{"compound": "AlAgCl3Br", "space_group": "P1, #1", "method": "DFT-PBEsol", "bulk modulus [GPa]": 6}
{"compound": "Co10MnB3", "space_group": "Fm-3m, #225", "method": "DFT (r2SCAN)", "bulk modulus [GPa]": 206}
{"compound": "Mg4SiGeO8", "space_group": "F-43m, #216", "method": "MACE-MPA-0 (machine-learned potential)", "bulk modulus [GPa]": 158}
{"compound": "C6H11N3O3", "space_group": "P21", "method": "r2SCAN+rVV10", "bulk modulus [GPa]": 16}